First-principles data

formula	space group	theory	C11 [GPa]	C12 [GPa]	C13 [GPa]	C22 [GPa]	C23 [GPa]	C33 [GPa]
MgMnScS4	C2/c	r2SCAN	93.5	66.2	58.2	93.5	59.9	93.5